Calculated properties

| compound | method | remark | result |
|---|---|---|---|
| Rh(111) on IrSi(011) (MnP structure) | r2SCAN+rVV10 | this method failed its lab check | work of separation 4.08 J/m²; work of adhesion (at most twice the metal's surface energy) 4.08 J/m²; contact angle 58 degrees |
| Ag (110) [Fm-3m]/ZnSiAs2 (101) [I-42d] interface | r2SCAN+rVV10 | this method failed a lab check: work of separation | work of separation 1.04 J/m² |